When CsCdIrBr6 [No. 149] is calculated with r2SCAN+SOC, the electronic band gap at the r2SCAN+SOC level is 2.18 eV. We ran r2SCAN+SOC on Ag2CdSnSe2S2 [No. 42] and found that its electronic band gap at the r2SCAN+SOC level is 0.33 eV. When Na2LiInSb2 [No. 72] is calculated with r2SCAN+SOC, the electronic band gap at the r2SCAN+SOC level is 0.00 eV. When CsYBeF6 [P21/m] is calculated with r2SCAN+SOC, the electronic band gap at the r2SCAN+SOC level is 8.41 eV. When HgCdAsBr [No. 51] is calculated with r2SCAN+SOC, the electronic band gap at the r2SCAN+SOC level is 1.57 eV. We ran r2SCAN+SOC on Hg2AsCl [No. 51] and found that its electronic band gap at the r2SCAN+SOC level is 0.62 eV. We ran r2SCAN+SOC on TlBS3 [Cc] and found that its electronic band gap at the r2SCAN+SOC level is 1.79 eV. When AcMg2NbN4 [No. 31] is calculated with r2SCAN+SOC, the electronic band gap at the r2SCAN+SOC level is 2.43 eV. When C14H10O2 [No. 2] is calculated with r2SCAN+SOC, the electronic band gap at the r2SCAN+SOC level is 2.65 eV. We ran r2SCAN+SOC on MgSeO3·6H2O [No. 146] and found that its electronic band gap at the r2SCAN+SOC level is 5.56 eV. We ran r2SCAN+SOC on C16H20N10O8Zn [No. 2] and found that its electronic band gap at the r2SCAN+SOC level is 3.56 eV. We ran r2SCAN+SOC on Ag2Mg(CO3)2 [No. 12] and found that its electronic band gap at the r2SCAN+SOC level is 1.74 eV. We ran r2SCAN+SOC on Pb2Zn3(PO4)2(TeO3)2 [No. 14] and found that its electronic band gap at the r2SCAN+SOC level is 3.24 eV. We ran r2SCAN+SOC on vacancy-ordered double perovskite Rb2HfCl6 and found that its electronic band gap at the r2SCAN+SOC level is 4.39 eV. When BaHgCr2O8 [No. 148] is calculated with r2SCAN+SOC, the electronic band gap at the r2SCAN+SOC level is 2.41 eV. We ran r2SCAN+SOC on C8H9NO2S [No. 2] and found that its electronic band gap at the r2SCAN+SOC level is 3.40 eV. We ran r2SCAN+SOC on Rb3(CO3)F [No. 167] and found that its electronic band gap at the r2SCAN+SOC level is 4.25 eV. When Cs2LiGaAs2 [No. 72] is calculated with r2SCAN+SOC, the electronic band gap at the r2SCAN+SOC level is 1.40 eV. We ran r2SCAN+SOC on PbHgTc2O8 [No. 166] and found that its electronic band gap at the r2SCAN+SOC level is 0.79 eV. When La3Hf2O4N3 [Imm2] is calculated with r2SCAN+SOC, the electronic band gap at the r2SCAN+SOC level is 2.14 eV. When CaLaSbTe [No. 160] is calculated with r2SCAN+SOC, the electronic band gap at the r2SCAN+SOC level is 0.49 eV. We ran r2SCAN+SOC on Fr3PbHg2F9 [P-3m1] and found that its electronic band gap at the r2SCAN+SOC level is 1.68 eV. When Ba2HfS4 [No. 139] is calculated with r2SCAN+SOC, the electronic band gap at the r2SCAN+SOC level is 1.15 eV. When YAuSnS3 [No. 63] is calculated with r2SCAN+SOC, the electronic band gap at the r2SCAN+SOC level is 1.02 eV. We ran r2SCAN+SOC on FrPbBi [No. 44] and found that its electronic band gap at the r2SCAN+SOC level is 0.47 eV. When Rb3KAu2As2 [No. 6] is calculated with r2SCAN+SOC, the electronic band gap at the r2SCAN+SOC level is 1.14 eV. When Cs2Cu2ZrSe4 [C222] is calculated with r2SCAN+SOC, the electronic band gap at the r2SCAN+SOC level is 2.00 eV. We ran r2SCAN+SOC on Li4BiRhO6 [No. 5] and found that its electronic band gap at the r2SCAN+SOC level is 1.21 eV. When RbNa2VS4 [No. 121] is calculated with r2SCAN+SOC, the electronic band gap at the r2SCAN+SOC level is 1.63 eV. When antifluorite Mg2Pb is calculated with r2SCAN+SOC, the electronic band gap at the r2SCAN+SOC level is 0.00 eV. We ran r2SCAN+SOC on Li2Ba3Cd2As4 [No. 164] and found that its electronic band gap at the r2SCAN+SOC level is 0.59 eV. We ran r2SCAN+SOC on Na3AgSn2O6 [C2/m] and found that its electronic band gap at the r2SCAN+SOC level is 1.25 eV.